Calculated properties

Within r2SCAN meta-GGA, Hg2Cd3S4Se [R3m] (+2% biaxial strain in the (0001) plane) is found to have a lowest ω_opt(Γ) (< 0 if imaginary) of 20.17 cm^-1. Within HSE06 hybrid DFT, Ca2IrAgC [P4/mmm] is found to have a lowest ω_opt(Γ) (< 0 if imaginary) of 15.99 cm^-1.